Calculated properties

compound  space group  system  functional  remark  result
NiSi2P3  Imm2, #44  -  r2SCAN  -  elastic constant C11 196 GPa; elastic constant C12 48.2 GPa; elastic constant C13 84.8 GPa; elastic constant C22 222 GPa; elastic constant C23 85.9 GPa; elastic constant C33 185 GPa
Hf3Zr2P2  C2/m, #12  -  r2SCAN  -  density of states at the Fermi energy including spin-orbit interaction 0.75 per eV per atom; E_coh with spin-orbit coupling 6.08 eV/atom
Sr2TaN3  Cmc2_1, #36  C_N defect, Wyckoff position 4a (0, 0.39, 0.13)  r²SCAN with HSE06 band edges  -  PL band width W(300 K) for electron capture by the 0 state 0.40 eV
Ca2Sc2Sn2O  I4/mmm  -  r2SCAN  -  principal EFG component V_zz at the Ca site 0.70 ×10²¹ V/m²; η_Q(Ca) 0.00; magnitude of the Ca quadrupole coupling constant 0.694 MHz; highest NQR transition frequency for Ca 0.149 MHz; principal EFG component V_zz at the Sc site -1.68 ×10²¹ V/m²; η_Q(Sc) 0.55
Y2PtAu  Pmc2_1, #26  -  r2SCAN  -  C_abs/V of a small sphere in water (400–700 nm) 21 μm²/μm³; C_abs/V of a small sphere in water (700–1350 nm) 6.8 μm²/μm³
Y3AgCd3Ga2  P-62m  -  r2SCAN  -  ħω_p (intraband, unscreened) 3.41 eV; lowest bare plasma energy over all polarisations 2.45 eV; energy of the lowest plasmon mode 12.00 eV; α_s (opaque sample) 45 %; T_vis of a 10 nm film 21 %; spectral width of the hyperbolic regime 0.00 eV
Ag2CdSnSe3S  Cm  electrons  r²SCAN with spin–orbit coupling  The undoped crystal's own electrons and holes change the coefficient by 10 μV/K or more up to 10¹⁸ per cm³ at 600 K and up to 10¹⁹ at 900 K, and the second set's often at heavier doping and lower temperature too. Those values hang on the gap, and on giving electrons and holes the same relaxation time. r2SCAN usually makes a gap too narrow. HSE06 gives these bands a gap of 0.81 eV  thermopower at 900 K for a doping level of 1e+18 cm⁻³ -122 μV/K; thermopower at 900 K for a doping level of 1e+19 cm⁻³ -141 μV/K; thermopower at 900 K for a doping level of 1e+20 cm⁻³ -72 μV/K
Sr5Sn4  C2/m, #12  -  r2SCAN  -  density of states at the Fermi energy including spin-orbit interaction 0.28 per eV per atom